{"formula": "CuBe2InSe4", "sg": "I-42m", "case": "wavelength: 429, thickness: 400, diameter: 20, bias: 0.8, gap: HSE06, bands: semilocal", "xc": "AMSET (on r2SCAN's bands)", "μe in the photodiode [cm2/V·s]": 388.2, "μp in the photodiode [cm2/V·s]": 51.1}
{"formula": "KSbP2S6", "sg": "P21", "xc": "AMSET (on r2SCAN's bands)", "μe in the photodiode [cm2/V·s]": 1.4, "μp in the photodiode [cm2/V·s]": 4.4}